DFT results

| Formula | Symmetry | Theory | Cell volume (32 atoms) [Å³] |
|---|---|---|---|
| Li2NiFeO4 | C2/c | r2SCAN+U | 280.0 |